Computed values

| Crystal | Symmetry | Method | Remark | Result |
|---|---|---|---|---|
| Ca3Os4Si4 | I-43m | r2SCAN | - | unit-cell volume 412.1 Å³; number of formula units Z 2 |
| SiO2 | I-43m | r2SCAN+rVV10 | - | unit cell volume 660.6 Å³; number of atoms in the cell 36 |
| Sr2CdPBi | P2_1/m | MACE-MPA-0 (machine-learned potential) | - | conventional cell volume (Z = 2) 340.0 Å³ |
| Ag3Au4 | I4/mmm | r2SCAN | - | volume of the unit cell (Z = 2) 243.8 Å³ |
| Bi2CuCoO6 | P21/c | r2SCAN+U+rVV10 | - | unit cell volume (20 atoms) 229.4 Å³ |
| Mn3Co3Ni2N2 | Pmmm | PET-OMat-S (machine-learned potential) | - | unit cell volume 107.1 Å³; number of atoms in the cell 10 |
| Ru3MoSc2 | Cmmm | r2SCAN | - | conventional cell volume 188.9 Å³; number of formula units Z 2 |
| Rh2HfAs2 | P-3m1 | r2SCAN | - | conventional cell volume (Z = 1) 85.68 Å³; volume per atom 17.14 Å³ |
| InLiSi2O6 pyroxene | - | r2SCAN+rVV10 | - | cell volume V (Z = 4) 446.0 Å³; volume per atom 11.15 Å³ |
| SnNiCuAgTe4 | I-4 | MACE-MPA-0 (machine-learned potential) | - | volume of the unit cell 468.5 Å³; number of atoms in the cell 16 |
| Fe17Pr2N3 | R-3m | r2SCAN | - | volume of the unit cell (hexagonal axes) 851.4 Å³; number of atoms in the cell 66 |
| Cs2ZrCl6 | Fm-3m | PET-OMat-S (machine-learned potential) | - | volume of the unit cell (Z = 4) 1248 Å³ |
| brunogeierite (Fe2GeO4) | - | PBEsol | - | volume of the unit cell 579.6 Å³; number of formula units Z 8 |
| CrVH2 | C2/m | r2SCAN | - | conventional cell volume (8 atoms) 65.28 Å³ |
| AuBaP | P6_3/mmc | HSEsol | - | unit cell volume (6 atoms) 148.7 Å³ |
| CuPdSb2 | P-3m1 | r2SCAN | - | unit-cell volume (Z = 1) 80.28 Å³; volume per atom 20.07 Å³ |
| VTaN2 | Pmma | optB86b-vdW | - | cell volume (Z = 2) 78.15 Å³ |
| HgAgNaSiSeTe3 | P1 | SG4 | - | conventional cell volume (Z = 1) 230.4 Å³ |
| InGa3O6 | P21/c | r2SCAN | - | volume of the conventional unit cell (40 atoms) 456.0 Å³; volume per atom 11.40 Å³ |
| W4V3NbZr4 | P2/m | PBEsol | - | unit cell volume (12 atoms) 209.7 Å³; volume per atom 17.48 Å³ |
| MgCu2SiO4 | P-3m1 | PBE | - | unit cell volume 89.07 Å³; number of formula units Z 1 |
| Os4ThSb12 | Im-3 | r2SCAN | - | conventional cell volume (34 atoms) 816.0 Å³; volume per atom 24.00 Å³ |
| Nb5Pb | Cmmm | PBEsol | - | volume of the unit cell 219.5 Å³; number of formula units Z 2 |
| Ge3Sn | P-4m2 | r2SCAN | - | volume of the unit cell (4 atoms) 103.1 Å³ |
| BiS2 | P-3m1 | r2SCAN+D3(BJ) | - | unit cell volume (Z = 1) 70.77 Å³ |
| Zr2LiP2N | P-3m1 | r2SCAN | - | volume of the conventional unit cell (6 atoms) 97.14 Å³; volume per atom 16.19 Å³ |
| NiTh | Cmcm | PBE | - | unit cell volume 173.4 Å³; number of atoms in the cell 8 |
| CaSn3S4 | Cmc21 | r2SCAN+rVV10 | - | unit-cell volume 762.9 Å³; number of formula units Z 4 |
| C7H8MnN4O3 | P-1 | r2SCAN+rVV10 | - | volume of the unit cell (46 atoms) 428.3 Å³ |
| Nb3O7 | C2/m | r2SCAN | - | unit cell volume (Z = 6) 837.6 Å³ |
| Na6TePo2 | Immm | optB88-vdW | - | unit cell volume 616.0 Å³; number of formula units Z 2 |
| Ni3MgK4F12 | Im-3m | PBEsol | not the ground state | cell volume 511.5 Å³; number of atoms in the cell 40 |